r2SCAN+rVV10 gives Cs2TcICl5 (I4mm) a nearest neighbours (Tc–Cl) of 2.37 Å, a nearest neighbours (Tc–I) of 2.72 Å and a nearest neighbours (Cs–Cl) of 3.65 Å.